Simulation summary

* rock-salt CsCl: PBE+D3(BJ) volume of the unit cell (8 atoms) 339.3 Å³
* Pt2AgZn2 in P4/mbm: PET-OMat-S (machine-learned potential) conventional cell volume (Z = 2) 159.8 Å³
* Bi2PtO6 in P63/mcm: r²SCAN+rVV10 unit cell volume (Z = 2) 300.8 Å³
* Fe4Si5Ge3 in C2: GGA-PBEsol unit cell volume 361.6 Å³, number of formula units Z 2
* La2CoO4 in Cmmm: MACE-MPA-0 (machine-learned potential) (remark: not the ground state) unit-cell volume 192.7 Å³, number of atoms in the cell 14
* Li2B4O7 in I4_1cd: rVV10 cell volume (104 atoms) 940.2 Å³
* bcc Mo: PET-OMAD-S (machine-learned potential) conventional cell volume (2 atoms) 30.66 Å³
* Sc2VPd9 in P4/mmm: r²SCAN volume of the conventional unit cell (12 atoms) 183.4 Å³, volume per atom 15.28 Å³
* GeInGaSe4 in I-4m2: GGA-PBE volume of the unit cell (14 atoms) 335.2 Å³
* TlNbO2F2 in Pc: r²SCAN+rVV10 volume of the conventional unit cell 365.8 Å³, number of formula units Z 4
* BeMg3Te4 in P-4m2: SevenNet-0 (machine-learned potential) volume of the unit cell 250.2 Å³, number of atoms in the cell 8, volume per atom 31.27 Å³
* TaVNi12Ga2 in I4/mmm: GGA-PBEsol unit cell volume 356.8 Å³, number of atoms in the cell 32, volume per atom 11.15 Å³
* MnGaB in Cmmm: HSE volume of the unit cell 128.7 Å³, number of atoms in the cell 12, volume per atom 10.72 Å³
* SrRh6SiAs3 in P-6m2: r²SCAN unit cell volume (11 atoms) 170.4 Å³
* In3Se3S in R-3m: GGA-PBEsol cell volume (hexagonal axes, Z = 6) 1105 Å³
* Mn3Sn in Fm-3m: r²SCAN (remark: not the ground state) volume of the conventional unit cell (16 atoms) 260.1 Å³